DFT results

isotropic Eliashberg theory in r2SCAN predicts that Pd2In3 [#164] has a r2SCAN-based critical temperature within the isotropic Migdal–Eliashberg formalism of 0.0 K.